Computed values

Compound & System & Theory & Density of states within about 0.4 eV of the Fermi level [states/eV per atom] \\
\hline
NiAs-type SnIr & Bi at the Ir position, with 5.56% bismuth & DFT (PBEsol) & 0.464 \\